DFT results

At the BEEF-vdW level, TaPt2S4Te2 (C2/m, #12) (+1.5% (001) biaxial strain) shows a density of states within about 0.2 eV of the Fermi level of 0.587 states/eV per atom.
At the r2SCAN+rVV10 level, CsKPuBr6 (P-31c) shows a calculated least direct gap of 1.07 eV and a calculated band gap with spin-orbit coupling of 1.06 eV.
At the DFT-r2SCAN level, Ni2Co3O8 (C2/m) (remark: only rough, in a semimetal) shows a ratio of the second-greatest to the greatest of the three principal plasma energies of 0.70.
At the DFT-r2SCAN level, Mg2Ni3Si (P63/mmc, #194) shows a reflectance (450 nm) of 47 %, a reflectance (550 nm) of 55 %, a reflectance (633 nm) of 61 % and a reflectance (650 nm) of 61 %.
At the DFT-r2SCAN level, AgIn4Bi (C2/m) shows an electrons per atom (filled shells, Bi 6s) of 1.8, a band centre from the Fermi level (filled shells, Bi 6s) of -10.62 eV, an electrons per atom (filled shells, Bi 6p) of 3.1 and a band centre from the Fermi level (filled shells, Bi 6p) of -2.45 eV.
According to DFT-r2SCAN, Y16Se16F15 (Pm, #6) has a distance to the next valence band of its spin of 2.22 eV.
According to r2SCAN+rVV10, Hf0.54Mg0.34Si0.12O1.66 glass (remark: a learned potential made the glass) has a density of 6.934 g/cm³, a Young's modulus of 127.490 GPa, a mean coordination of the cations of 5.522, a mean bond length of 2.037 Å and a formation energy of -3.421 eV/atom.
According to DFT-r2SCAN, P2Te2O9 (Cc, #9) has an elastic constant (C46) of 6.6 GPa.
At the DFT-r2SCAN level, KNa2NiO2 (I4/mmm, #139) shows an energy above hull of 18 meV/atom, a cohesive energy of 3.44 eV/atom and a density of 3.01 g/cm³.
According to r2SCAN+rVV10, CsNaNp2Cl8 (C2/m, #12) has a magnetisation of 0.27 T.
According to DFT-r2SCAN, TiCuZnIn (Pmmm) has an electrons per atom (filled shells, Ti 3d) of 3.1, a band centre from the Fermi level (filled shells, Ti 3d) of -1.45 eV, an electrons per atom (filled shells, Cu 3d) of 9.7, a band centre from the Fermi level (filled shells, Cu 3d) of -3.11 eV, an electrons per atom (filled shells, Zn 3d) of 9.9 and a band centre from the Fermi level (filled shells, Zn 3d) of -7.48 eV.
At the r2SCAN+rVV10 level, the fcc Au (111)/rhombohedral MgCN2 (11-20) interface, fit 2 (remark: this method failed a lab check: work of separation) shows a work of separation of 0.679 J/m².
According to r2SCAN with the coupling to phonons, Sr2Ni2Cu (P-3m1) (spin-orbit: if heavy) has a Sommerfeld coefficient γ in r2SCAN, with any correction for spin-orbit coupling of 8.41 mJ/(mol K²).
At the DFT-r2SCAN level, Y2RuNi (Fm-3m, #225) shows a lattice constant a of 6.767 Å, a density of 7.237 g/cm³, a mean distance to the nearest neighbour of 2.930 Å and a shortest distance between two atoms of 2.930 Å.
According to HSE06 + spin-orbit coupling, CB electrons in wadeite (K2ZrSi3O9) has a Seebeck coefficient at 300 K (doping 1e+18 per cm³) of -413 μV/K, a Seebeck coefficient at 300 K (doping 1e+19 per cm³) of -225 μV/K and a Seebeck coefficient at 300 K (doping 1e+20 per cm³) of -73 μV/K.
According to DFT (LDA), Sc4ZrFe5 (P4/mmm, #123) has an energy of formation of -0.17 eV per atom.